We ran r²SCAN+rVV10 on the Zn(10-10)/monolayer WS2 junction and found that its VL shift on addition of the two-dimensional layer is 0.125 eV.